Formula; Symmetry; Method; Result
RhSbS3; Pnma; DFT-r2SCAN; "constant-volume heat capacity at 50 K 25.0 J/(mol K); constant-volume heat capacity at 100 K 59.5 J/(mol K); constant-volume heat capacity at 200 K 99.0 J/(mol K); constant-volume heat capacity at 298 K 111.5 J/(mol K); constant-volume heat capacity at 600 K 121.5 J/(mol K); constant-volume heat capacity at 1000 K 123.5 J/(mol K)"
TiV5W6; Immm, No. 71; DFT-r2SCAN; "E_above_hull 44 meV atom⁻¹; energy of cohesion 6.36 eV/atom; density of states at the Fermi energy 0.95 per eV per atom; bare Sommerfeld coefficient 26.8 mJ/(mol K²); ρ 13.28 g/cc; E_form (SOC) -0.026 eV/atom"